Pt3CuZn4 (space group I4/mmm, no. 139); r²SCAN; mean Bader charge (Pt): -0.78 e; mean Bader charge (Cu): 0.11 e; mean Bader charge (Zn): 0.56 e
KMn2O(HPO4)(PO4) (space group P2_1/m, no. 11); r2SCAN+U; elastic constant (C46): -9.3 GPa
Mg3HgTe4 (space group I-42m), temperature: 300; Boltzmann equation in r2SCAN; mean lattice thermal conductivity in r2SCAN at 300 K: 2.14 W/(m K); lattice thermal conductivity in its worst direction at 300 K by the Boltzmann equation in r2SCAN: 2.01 W/(m K); ratio of the best direction's lattice thermal conductivity to the worst's at 300 K by the Boltzmann equation in r2SCAN: 1.10; mean width of the phonons, as a share of their frequency, at 300 K by the Boltzmann equation in r2SCAN: 1.65 %; share of the lattice thermal conductivity that is tunnelling between modes at 300 K by the Boltzmann equation in r2SCAN: 3.49 %
(111) ScRh3C surface (space group Pm-3m, no. 221), top layer C, then ScRh3 and, on the other side, top layer ScRh3, then C; r²SCAN; mean surface energy: 2.10 J/m²; mean tensile surface stress averaged over directions: 2.0 N/m
3C-Ag (111)/pyroxene-type BiGaO3 (100) interface; r2SCAN+rVV10 with HSE06 band edges (remark: this method failed a lab check: a barrier's change between two metals on one substrate); electron barrier: 0.69 eV; hole barrier: 2.25 eV
MnFe3As4 (space group Pm, no. 6); r²SCAN; magnetisation: 0.10 T; spin polarisation at Fermi level: -75 %
Mn3Ga2O8 (space group C2/m); Meep, on r2SCAN+U with the gap of HSE06; wire-grid extinction ratio at 248 nm: 17.6 dB; wire-grid transmittance at 248 nm: 56 %
Y3Ni2PdIn3 (space group P-62m); r²SCAN; unscreened plasma energy of free electrons: 3.87 eV; least unscreened plasma energy over polarisations: 3.09 eV; lowest plasmon: 12.59 eV; sunlight absorbed by an opaque piece: 45 %; daylight through a 10 nm film: 23 %; width of hyperbolic range: 0.00 eV
C23H6F10O2S2 (space group P-1, no. 2); HISS (remark: doubtful); hole mass (harmonic mean over directions): 2.477 m_e
Sr2FeIr2 (space group Immm, no. 71); HSE; theoretical band gap: 0.00 eV
ordered Ba0.5Ca0.5Te2 (space group P4/nbm, no. 125), N_Te, optimal growth conditions for forming the defect; r2SCAN+rVV10 with HSE06 band edges; formation energy with Fermi level in mid gap: 3.60 eV
Mg3Cu2 (space group P4/mbm, no. 127); r²SCAN; theoretical band gap: 0.00 eV
ScPSe4 (space group C2/m, no. 12), calculated at 600 K; r2SCAN+rVV10; median free path (heat carriers): 6.8 nm; median speed (heat carriers): 1.5 km/s; median lifetime (heat carriers): 4.5 ps
K2U7O22 (space group Pbam, no. 55); r²SCAN; electrons per atom (filled shells, K 3p): 6.0; band centre from the valence band top (filled shells, K 3p): -11.61 eV; electrons per atom (filled shells, U 6d): 1.6; band centre from the valence band top (filled shells, U 6d): -3.54 eV; electrons per atom (filled shells, U 5f): 2.5; band centre from the valence band top (filled shells, U 5f): -2.12 eV
ErPaV2O8 (space group I-4); r2SCAN shifted to the HSE06 gap; refractive index at long wavelengths: 2.38; electronic permittivity: 5.68; refractive index at 589 nm: 2.70; birefringence at long wavelengths: 0.013; birefringence at 589 nm: 0.126; onset of direct absorption at 1 per μm: 2.37 eV
ordered MnSn0.5Si0.5O3 (space group P2_1/c, no. 14); r2SCAN+U+rVV10; density: 4.89 g/cm³; energy above competing phases: 50 meV/atom
NpSeO5 (space group P21/m), sheet, 1 layer; rVV10 (remark: doubtful); cleavage energy: 0.44 J/m2
Tl5NpO6 (space group C2/m); r2SCAN shifted to the HSE06 gap; refractive index at 589 nm (at 5° from a): 2.54; refractive index at 589 nm (along b): 2.61; refractive index at 589 nm (nearly perpendicular to the ab plane): 2.64
GeAs2O4 (space group P21/c), interstitial As; r2SCAN with HSE06 band edges (remark: further charges may be stable); zero phonon line (hole capture at charge -3): 2.32 eV; relaxation energy (hole capture at charge -3): 0.99 eV; emission peak if radiative (hole capture at charge -3): 1.33 eV; emission width at 300 K (hole capture at charge -3): 0.57 eV
orthorhombic LiC (011)/tetragonal SnO2 (100) junction, fit 3; r2SCAN+rVV10 with HSE06 band edges; valence offset (film less substrate): 0.388 eV; conduction offset (film less substrate): 2.18 eV
HfSiF8 (space group P4_2/m, no. 84); r2SCAN+rVV10; density: 4.05 g/cm³; energy above competing phases: 73 meV/atom; cohesive energy: 5.55 eV/atom
CaBe2P2 (space group P-3m1, no. 164); r²SCAN; volume: 16.0 Å³/atom
Hg7STe6 (space group I-4m2, no. 119), vanadium at the mercury position (site 4 of 4), 1 in every 14 substituted; HSE; substitution energy: -0.42 eV
rock-salt caesium fluoride, p-type conduction; HSE06+SOC; Seebeck coefficient at 900 K (doping 1e+18 per cm³): 896 μV/K; Seebeck coefficient at 900 K (doping 1e+19 per cm³): 698 μV/K; Seebeck coefficient at 900 K (doping 1e+20 per cm³): 500 μV/K; Seebeck coefficient at 900 K (doping 1e+21 per cm³): 305 μV/K